Simulation summary

DFT-r2SCAN gives Ba2Pd6InP [R-3m, #166] a volume of the conventional unit cell (hexagonal axes, Z = 3) of 670.2 Å³. DFT (LDA) gives Pd [Fm-3m] a volume of the conventional unit cell of 56.62 Å³ and a number of atoms in the cell of 4.